Computed values

- rutile germanium oxide (space group P4₂/mnm, No. 136): DFT-PBEsol energy difference ΔE with respect to the P21/c phase -94.51 meV atom⁻¹